Simulation summary

CrGeS3 (space group R-3), temperature: 300
functional: r²SCAN+rVV10
share of the heat-carrying phonons' scattering that is by four-phonon collisions at 300 K by the Boltzmann equation in r2SCAN: 3.6 %
free path beyond which half of the heat is carried at 300 K by the Boltzmann equation in r2SCAN: 151.8 nm

CuPt<sub>2</sub>Se<sub>4</sub> (space group Fd-3m), temperature: 300
functional: r²SCAN+rVV10
share of the heat-carrying phonons' scattering that is by four-phonon collisions at 300 K by the Boltzmann equation in r2SCAN: 5.5 %
free path beyond which half of the heat is carried at 300 K by the Boltzmann equation in r2SCAN: 106.9 nm